SrFe2OSe2 [Pmmn]; r2SCAN; total magnetic moment per atom: 0.00 μB/atom